Computed values

Compound & Space group & System & Theory & Calculated min. direct gap [eV] \\
\hline
tetragonal B$_{3}$N$_{2}$P & I$\bar{4}$m2, #119 & external pressure of 3 GPa & DSH & 2.708 \\